Simulation summary

SG4 run on orthorhombic CoNiCuAl₃ (space group Amm2, no. 38) finished: unit-cell volume (Z = 2) = 147.9 Å³
r2SCAN+D3(BJ) run on ilmenite-type ZnGeO3 (space group R-3) finished: unit cell volume (hexagonal axes, Z = 6) = 293.1 Å³
DFT-PBEsol run on Mo2BGe (space group P63/mmc) finished: cell volume V = 106.4 Å³, number of atoms in the cell = 8
r2SCAN+rVV10 run on tetragonal Ba₅SrTe₂O₁₂ (space group I4₁/a, no. 88) finished: unit cell volume = 2565 Å³, number of formula units Z = 8
DFT-PBE run on orthorhombic V₂NiB₂ (space group Pnnm, no. 58) finished: volume of the unit cell = 189.4 Å³, number of formula units Z = 4
r2SCAN+rVV10 run on triclinic GeV₂S₇ (space group P1, no. 1) finished: volume of the conventional unit cell (Z = 2) = 444.8 Å³
r2SCANh run on hexagonal ScNb₃O₆ (space group P6₃22, no. 182) finished: cell volume (20 atoms) = 235.8 Å³
DFT (LDA) run on tetragonal AlBN₂ (space group P4̄m2, no. 115) finished: cell volume = 31.62 Å³, number of formula units Z = 1